DFT results

When tetragonal NbLa2AsO8 in I-4m2, No. 119 (+1% isotropic strain within the (100) plane) is calculated with DFT-PBEsol, the softest optical mode frequency at q = 0 (negative if unstable) is 88.35 cm⁻¹, the ε_∞ (isotropic average) is 3.858 and the long-wavelength refractive index n_∞ averaged over polarisation directions is 1.964. We ran HSE06+D3(BJ) on rhombohedral GaIn3Se3S in R3m, No. 160 (under 1 GPa pressure) and found that its softest optical mode frequency at q = 0 (negative if unstable) is 25.86 cm⁻¹. We ran DFT-PBEsol on hexagonal CuIn in P63/mmc, No. 194 (under 20 GPa pressure) and found that its softest optical mode frequency at q = 0 (negative if unstable) is 145.9 cm⁻¹. When monoclinic Bi2MgS6 in C2/m, No. 12 is calculated with DFT-r2SCAN, the softest optical mode frequency at q = 0 (negative if unstable) is 25.18 cm⁻¹. When RbNa2AuO2 in Pnnm is calculated with MACE-MPA-0 (machine-learned potential), the softest optical mode frequency at q = 0 (negative if unstable) is 39.81 cm⁻¹. We ran PET-OMat-S (machine-learned potential) on Cr3Si-type PtTi3 (shear strain of +3% between the [001] and [110] directions) and found that its softest optical mode frequency at q = 0 (negative if unstable) is 111.0 cm⁻¹. When tetragonal GaZnAgTi in P4mm, No. 99 is calculated with DFT-PBEsol, the softest optical mode frequency at q = 0 (negative if unstable) is 89.09 cm⁻¹, the phonon-induced electrical resistivity parallel to the basal plane at 300 K is 16.61 μΩ·cm, the phonon-limited resistivity along the c axis at 300 K is 18.16 μΩ·cm, the λ_e-ph is 0.252 and the conduction-electron mean free path at 300 K is 9.012 nm. When orthorhombic ZrMo2N in Cmmm, No. 65 is calculated with DFT-PBEsol, the softest optical mode frequency at q = 0 (negative if unstable) is 132.8 cm⁻¹. When orthorhombic Co2LuLaSi2 in Imma, No. 74 (under uniaxial strain of +2.4% in the [100] direction) is calculated with PET-OMat-S (machine-learned potential) (remark: doubtful: it relaxed to a cell whose proportions differ from the given one's by over 8%), the softest optical mode frequency at q = 0 (negative if unstable) is 82.66 cm⁻¹. We ran DFT-r2SCAN on anti-rutile dititanium nitride (-2% isotropic strain within the (110) plane) and found that its softest optical mode frequency at q = 0 (negative if unstable) is 62.16 cm⁻¹. When orthorhombic HfGeSeTe3 in Cmc21, No. 36 is calculated with PET-OMat-S+D3(BJ) (machine-learned potential), the softest optical mode frequency at q = 0 (negative if unstable) is 41.35 cm⁻¹. We ran PET-MAD-S 1.6 (machine-learned potential) on orthorhombic TaZr3CN3 in Amm2, No. 38 and found that its softest optical mode frequency at q = 0 (negative if unstable) is 104.5 cm⁻¹.